Computed values

La6CoRhPt2 (R3, no. 146)
functional: DFT-r2SCAN
volume-specific absorption cross-section σ_abs/V of a small sphere in H₂O (400–700 nm): 19 μm²/μm³
volume-specific absorption cross-section σ_abs/V of a small sphere in H₂O (700–1350 nm): 5.5 μm²/μm³

Ni2CuAl3 (P4/mmm)
functional: DFT-r2SCAN
remark: metallic, and in good metals electrons carry most of the heat
K/G: 2.11
longitudinal acoustic velocity: 6.66 km/s
S-wave velocity VS: 3.59 km/s
average sound velocity: 4.01 km/s
characteristic Debye temperature Θ: 520 K
minimum lattice contribution to the thermal conductivity: 1.5 W m-1 K-1

Ba2Ge2Bi (P4/mbm)
functional: r2SCAN+rVV10
Ge quadrupolar coupling magnitude: 49.7 MHz
highest pure quadrupole resonance frequency of germanium: 7.96 MHz
main component Vzz of the EFG tensor at Bi: -90.1 ×10²¹ V/m²
EFG asymmetry parameter η at the Bi site: 0.00
Bi quadrupolar coupling magnitude: 919 MHz
highest pure quadrupole resonance frequency of bismuth: 153 MHz

LaCuZn2Ga (Imm2, no. 44)
functional: DFT-r2SCAN
elastic constant C11: 141 GPa
elastic constant C12: 30.5 GPa
elastic constant C13: 72.7 GPa
elastic constant C22: 143 GPa
elastic constant C23: 74.1 GPa
elastic constant C33: 105 GPa

Ta7W5 (Cmmm, no. 65)
functional: Eliashberg theory (on r2SCAN's linear response, with PBEsol's spin-orbit correction)
γ (r2SCAN, with SOC correction if any): 33.75 mJ/(mol K²)
r2SCAN superconducting critical temperature from the anisotropic Eliashberg equations with any spin–orbit coupling (SOC) correction applied: 0.8 K
electron-phonon coupling constant: 0.464
Tc from the isotropic Eliashberg equations using r2SCAN with any SOC correction applied: 0.7 K
intrinsic London penetration depth from r²SCAN, with any correction for spin-orbit coupling: 37 nm
r2SCAN superconducting coherence length in the clean limit, including any spin-orbit correction: 750 nm

cubic ThN(111) on top of cubic PbSe(100)
functional: r2SCAN+rVV10
shortest interfacial contact distance: 2.86 Å
interfacial dipole energy: -0.62 eV

Co4NiAl3 (R3m)
functional: EAM (force field)
C11: 230.0 GPa
C12: 130.3 GPa
C13: 99.47 GPa
C33: 288.1 GPa
C44: 54.69 GPa

GaI2 (C2/m, no. 12)
functional: r2SCAN+rVV10
theoretical band gap Eg: 1.83 eV

wurtzite InP (P63mc, no. 186)
functional: r2SCAN+rVV10 and r2SCAN
wavenumber of the most intense Raman band: 302 1/cm
integrated intensity of the strongest Raman line as a percentage of the total: 62
absolute Raman scattering efficiency of the strongest line: 300 ×10⁻⁹ per cm per sr
combined scattering efficiency of all Raman-active modes: 480 ×10⁻⁹ per cm per sr
mean optical dielectric constant: 9.27
observed: InP (zincblende, F-43m): electronic permittivity = 9.55

SrPS4 (P-1, no. 2), mobile holes (h⁺)
functional: HSE06 + SOC
S at carrier concentration 1e+18 cm⁻³ and T = 300 K: 485 μV/K
S at carrier concentration 1e+19 cm⁻³ and T = 300 K: 291 μV/K
S at carrier concentration 1e+20 cm⁻³ and T = 300 K: 125 μV/K
S at carrier concentration 1e+21 cm⁻³ and T = 300 K: 34 μV/K

CrMnCo2 (P4/mmm, no. 123)
functional: DFT-r2SCAN
ΔHf: 0.03 eV per atom

Ba2RuInO6 (Fm-3m), +1.5% biaxial strain in the (111) plane
functional: SevenNet-0 (machine-learned potential)
remark: not the ground state
frequency of the lowest Γ-point optical mode (negative values denote imaginary frequencies): -61.81 1/cm

C20H28N8Na2NiO6 (P-1, no. 2), (101) face, top layer 2 H, then C2NH2 (out of C4ONH5), NH2, C, H, C, NH2, C2OH3 (out of C4ONH5), C2N, C2OH and O
functional: r2SCAN+rVV10
magnetization integrated within the sphere around each topmost Ni atom: 1.60 Bohr magnetons

HfTiAg (I4mm, no. 107)
functional: DFT-PBEsol
frequency of the lowest Γ-point optical mode (negative values denote imaginary frequencies): 110.9 1/cm

Ba2CrTaSO5 (I4mm, no. 107)
functional: DFT-PBEsol
remark: not the ground state
isotropic shear modulus μ (Hill approximation): 74.40 GPa
Young's modulus (Voigt–Reuss–Hill average): 186.2 GPa
C11: 319.0 GPa
C12: 61.68 GPa
C13: 59.86 GPa
C33: 170.4 GPa

La3AgSiS7 (P63, no. 173), Va(Ag) center, growth conditions giving the lowest defect formation energy
functional: r2SCAN with HSE06 band edges
E_form at the VBM (q = +3): -0.19 eV
E_form at the VBM (q = +2): -0.23 eV
E_form at the VBM (q = +1): -0.06 eV
E_form at the VBM (q = 0): 0.51 eV
E_form at the VBM (q = -1): 1.37 eV

U2O2Te (I4/mmm, no. 139)
functional: DFT-r2SCAN
E_coh: 6.47 eV per atom
mass density: 10.3 g/cm^3
formation energy per atom including spin-orbit coupling: -2.657 eV per atom

Rh6Al2B (Fm-3m, no. 225)
functional: DFT-r2SCAN
volume-specific absorption cross-section σ_abs/V of a small sphere in H₂O (400–700 nm): 14 μm²/μm³
volume-specific absorption cross-section σ_abs/V of a small sphere in H₂O (700–1350 nm): 4.7 μm²/μm³

P63/mmc Os(0001) on P63/mmc Ti2AlC(0001)
functional: r2SCAN+rVV10
W_sep: 5.79 J m⁻²
shortest interfacial contact distance: 2.55 Å
work function of Os minus that of Ti2AlC: 0.72 eV

LiThBiS (P4/nmm, no. 129)
functional: DFT-r2SCAN
electron DOS effective mass: 0.92 mₑ
Nc at 300 K: 2.2e+19 cm^-3
splitting between the lowest and second-lowest conduction bands: 0.40 eV
effective hole mass: 0.27 mₑ
DOS effective mass m*_DOS (holes): 0.52 mₑ
effective density of states for holes at T = 300 K: 9.4e+18 cm^-3

Cs3PaSe3 (C2/m, no. 12)
functional: r2SCAN+rVV10
closest Pa–Pa contact distance: 2.60 Å
minimum Pa–Se interatomic distance: 2.76 Å
minimum Cs–Se interatomic distance: 3.39 Å

Cu2CdGeTe3S (Cm, no. 8), mobile holes (h⁺)
functional: r2SCAN + SOC
remark: The undoped crystal's own electrons and holes change the coefficient by 10 μV/K or more up to 10¹⁸ per cm³ at 300 K, up to 10¹⁹ at 600 K and up to 10²⁰ at 900 K, and the second set's often at heavier doping and lower temperature too. Those values, of which some even have their sign reversed, hang on the gap, and on giving electrons and holes the same relaxation time. r2SCAN usually makes a gap too narrow. HSE06 gives these bands a gap of 0.66 eV
maximum PF/τ at 300 K with a Seebeck coefficient of at least 100 μV/K in magnitude: 4.1 ×10¹⁰ W/(m K² s)
maximum PF/τ at 600 K with a Seebeck coefficient of at least 100 μV/K in magnitude: 24 ×10¹⁰ W/(m K² s)

Y6Sb3AsS2 (C2/m, no. 12)
functional: r2SCAN+rVV10
mean atoms-in-molecules (AIM) charge on Y: 1.75 e
mean atoms-in-molecules (AIM) charge on Sb: -1.77 e
mean atoms-in-molecules (AIM) charge on As: -1.96 e
mean atoms-in-molecules (AIM) charge on S: -1.61 e

ZnCdVN3 (Cm, no. 8), in the ZnCdTaN3 lattice
functional: DFT-r2SCAN
theoretical band gap Eg: 1.50 eV